{"compound": "Zr3Ti2Zn", "space_group": "P4/mmm, #123", "method": "r²SCAN", "remark": "metallic, and in good metals electrons carry most of the heat", "B/G ratio": 3.80, "longitudinal elastic wave velocity (v_l) [km/s]": 4.63, "sound velocity v_T (shear mode) [km/s]": 2.04, "average sound velocity [km/s]": 2.31, "T_D [K]": 253, "minimal lattice thermal conductivity (k_min) [W/m-K]": 0.66}
{"compound": "Gd2OSeF2", "space_group": "P6_3/m, #176", "method": "r²SCAN", "B/G ratio": 1.84, "longitudinal elastic wave velocity (v_l) [km/s]": 4.65, "sound velocity v_T (shear mode) [km/s]": 2.61, "average sound velocity [km/s]": 2.91, "T_D [K]": 339, "minimal lattice thermal conductivity (k_min) [W/m-K]": 0.84}
{"compound": "AgGaAl", "space_group": "P3m1, #156", "method": "r²SCAN", "remark": "metallic, and in good metals electrons carry most of the heat", "B/G ratio": 2.26, "longitudinal elastic wave velocity (v_l) [km/s]": 4.59, "sound velocity v_T (shear mode) [km/s]": 2.42, "average sound velocity [km/s]": 2.71, "T_D [K]": 315, "minimal lattice thermal conductivity (k_min) [W/m-K]": 0.80}
{"compound": "Ga2GeBi", "space_group": "I-42d", "method": "r²SCAN+rVV10", "remark": "metallic, and in good metals electrons carry most of the heat", "B/G ratio": 5.60, "longitudinal elastic wave velocity (v_l) [km/s]": 3.17, "sound velocity v_T (shear mode) [km/s]": 1.20, "average sound velocity [km/s]": 1.37, "T_D [K]": 136, "minimal lattice thermal conductivity (k_min) [W/m-K]": 0.35}
{"compound": "LaYPd4Ge2", "space_group": "P-6m2, #187", "method": "r²SCAN", "remark": "metallic, and in good metals electrons carry most of the heat", "B/G ratio": 2.94, "longitudinal elastic wave velocity (v_l) [km/s]": 4.22, "sound velocity v_T (shear mode) [km/s]": 2.04, "average sound velocity [km/s]": 2.30, "T_D [K]": 254, "minimal lattice thermal conductivity (k_min) [W/m-K]": 0.64}
{"compound": "Pu2O2S", "space_group": "P-3m1, #164", "method": "r²SCAN", "B/G ratio": 1.99, "longitudinal elastic wave velocity (v_l) [km/s]": 4.13, "sound velocity v_T (shear mode) [km/s]": 2.26, "average sound velocity [km/s]": 2.53, "T_D [K]": 287, "minimal lattice thermal conductivity (k_min) [W/m-K]": 0.70}
{"compound": "Ba5Ga2Sb", "space_group": "I4/mcm, #140", "method": "r²SCAN", "remark": "metallic, and in good metals electrons carry most of the heat", "B/G ratio": 1.70, "longitudinal elastic wave velocity (v_l) [km/s]": 2.94, "sound velocity v_T (shear mode) [km/s]": 1.69, "average sound velocity [km/s]": 1.87, "T_D [K]": 162, "minimal lattice thermal conductivity (k_min) [W/m-K]": 0.30}
{"compound": "NaZn(CO3)(OH)", "space_group": "Pc, #7", "method": "r²SCAN", "B/G ratio": 2.78, "longitudinal elastic wave velocity (v_l) [km/s]": 5.11, "sound velocity v_T (shear mode) [km/s]": 2.52, "average sound velocity [km/s]": 2.83, "T_D [K]": 385, "minimal lattice thermal conductivity (k_min) [W/m-K]": 1.2}
{"compound": "TaNb4Ni4P4", "space_group": "I4/m, #87", "method": "r²SCAN", "remark": "metallic, and in good metals electrons carry most of the heat", "B/G ratio": 1.90, "longitudinal elastic wave velocity (v_l) [km/s]": 6.70, "sound velocity v_T (shear mode) [km/s]": 3.72, "average sound velocity [km/s]": 4.15, "T_D [K]": 521, "minimal lattice thermal conductivity (k_min) [W/m-K]": 1.4}
{"compound": "Zn5Al3", "space_group": "R-3m, #166", "method": "r²SCAN", "remark": "metallic, and in good metals electrons carry most of the heat", "B/G ratio": 2.84, "longitudinal elastic wave velocity (v_l) [km/s]": 4.78, "sound velocity v_T (shear mode) [km/s]": 2.34, "average sound velocity [km/s]": 2.63, "T_D [K]": 316, "minimal lattice thermal conductivity (k_min) [W/m-K]": 0.86}
{"compound": "Ni5AuAl6", "space_group": "Cmmm, #65", "method": "r²SCAN", "remark": "metallic, and in good metals electrons carry most of the heat", "B/G ratio": 2.51, "longitudinal elastic wave velocity (v_l) [km/s]": 5.99, "sound velocity v_T (shear mode) [km/s]": 3.06, "average sound velocity [km/s]": 3.43, "T_D [K]": 440, "minimal lattice thermal conductivity (k_min) [W/m-K]": 1.3}
{"compound": "SrPr2Sc2O7", "space_group": "I4/mmm", "method": "r²SCAN", "B/G ratio": 2.05, "longitudinal elastic wave velocity (v_l) [km/s]": 6.67, "sound velocity v_T (shear mode) [km/s]": 3.62, "average sound velocity [km/s]": 4.04, "T_D [K]": 499, "minimal lattice thermal conductivity (k_min) [W/m-K]": 1.3}
{"compound": "CaMg5Sb4", "space_group": "P-3m1, #164", "method": "r²SCAN+rVV10", "B/G ratio": 1.95, "longitudinal elastic wave velocity (v_l) [km/s]": 4.41, "sound velocity v_T (shear mode) [km/s]": 2.43, "average sound velocity [km/s]": 2.71, "T_D [K]": 269, "minimal lattice thermal conductivity (k_min) [W/m-K]": 0.57}
{"compound": "Cs2LiGaF6", "space_group": "P-3m1, #164", "method": "r²SCAN", "B/G ratio": 2.23, "longitudinal elastic wave velocity (v_l) [km/s]": 3.22, "sound velocity v_T (shear mode) [km/s]": 1.71, "average sound velocity [km/s]": 1.91, "T_D [K]": 221, "minimal lattice thermal conductivity (k_min) [W/m-K]": 0.56}
{"compound": "CuMgScSe3", "space_group": "Cmcm", "method": "r²SCAN", "B/G ratio": 3.08, "longitudinal elastic wave velocity (v_l) [km/s]": 4.15, "sound velocity v_T (shear mode) [km/s]": 1.97, "average sound velocity [km/s]": 2.22, "T_D [K]": 243, "minimal lattice thermal conductivity (k_min) [W/m-K]": 0.61}
{"compound": "Ti2Fe3As2", "space_group": "R3m, #160", "method": "r²SCAN", "B/G ratio": 1.81, "longitudinal elastic wave velocity (v_l) [km/s]": 6.85, "sound velocity v_T (shear mode) [km/s]": 3.87, "average sound velocity [km/s]": 4.30, "T_D [K]": 547, "minimal lattice thermal conductivity (k_min) [W/m-K]": 1.5}
{"compound": "Ti2NbPt3", "space_group": "Imma, #74", "method": "r²SCAN", "remark": "metallic, and in good metals electrons carry most of the heat", "B/G ratio": 2.16, "longitudinal elastic wave velocity (v_l) [km/s]": 5.09, "sound velocity v_T (shear mode) [km/s]": 2.73, "average sound velocity [km/s]": 3.05, "T_D [K]": 363, "minimal lattice thermal conductivity (k_min) [W/m-K]": 0.94}
{"compound": "Sc5Ag3", "space_group": "P4/mmm, #123", "method": "r²SCAN", "remark": "metallic, and in good metals electrons carry most of the heat", "B/G ratio": 2.16, "longitudinal elastic wave velocity (v_l) [km/s]": 4.77, "sound velocity v_T (shear mode) [km/s]": 2.55, "average sound velocity [km/s]": 2.85, "T_D [K]": 307, "minimal lattice thermal conductivity (k_min) [W/m-K]": 0.72}
{"compound": "GaV2O5", "space_group": "C2/c, #15", "method": "r²SCAN+U", "B/G ratio": 2.14, "longitudinal elastic wave velocity (v_l) [km/s]": 7.56, "sound velocity v_T (shear mode) [km/s]": 4.06, "average sound velocity [km/s]": 4.53, "T_D [K]": 592, "minimal lattice thermal conductivity (k_min) [W/m-K]": 1.7}
{"compound": "Sc3As2P", "space_group": "P-3m1", "method": "r²SCAN", "remark": "metallic, and in good metals electrons carry most of the heat", "B/G ratio": 1.50, "longitudinal elastic wave velocity (v_l) [km/s]": 6.41, "sound velocity v_T (shear mode) [km/s]": 3.80, "average sound velocity [km/s]": 4.21, "T_D [K]": 463, "minimal lattice thermal conductivity (k_min) [W/m-K]": 1.1}
{"compound": "RbBaNbS4", "space_group": "P2_1/m, #11", "method": "r²SCAN+rVV10", "B/G ratio": 2.26, "longitudinal elastic wave velocity (v_l) [km/s]": 2.92, "sound velocity v_T (shear mode) [km/s]": 1.54, "average sound velocity [km/s]": 1.72, "T_D [K]": 164, "minimal lattice thermal conductivity (k_min) [W/m-K]": 0.34}
{"compound": "Mg5Ga5Al2", "space_group": "C2/m", "method": "r²SCAN", "remark": "metallic, and in good metals electrons carry most of the heat", "B/G ratio": 2.79, "longitudinal elastic wave velocity (v_l) [km/s]": 4.65, "sound velocity v_T (shear mode) [km/s]": 2.29, "average sound velocity [km/s]": 2.57, "T_D [K]": 287, "minimal lattice thermal conductivity (k_min) [W/m-K]": 0.72}
{"compound": "Na3PaS4", "space_group": "Cmmm, #65", "method": "r²SCAN", "B/G ratio": 1.66, "longitudinal elastic wave velocity (v_l) [km/s]": 4.21, "sound velocity v_T (shear mode) [km/s]": 2.43, "average sound velocity [km/s]": 2.70, "T_D [K]": 283, "minimal lattice thermal conductivity (k_min) [W/m-K]": 0.63}
{"compound": "Ba2NdCu2NbO8", "space_group": "P4/mmm", "method": "r²SCAN", "B/G ratio": 1.77, "longitudinal elastic wave velocity (v_l) [km/s]": 6.00, "sound velocity v_T (shear mode) [km/s]": 3.41, "average sound velocity [km/s]": 3.79, "T_D [K]": 474, "minimal lattice thermal conductivity (k_min) [W/m-K]": 1.3}